{"formula": "NaMg6InO8", "sg": "Fm-3m", "xc": "r2SCANh", "unit cell volume [Å³]": 638.7, "number of atoms in the cell": 64}
{"formula": "Ti2Nb3C", "sg": "P-1", "xc": "DFT (r2SCAN)", "unit-cell volume (Z = 12) [Å³]": 1123}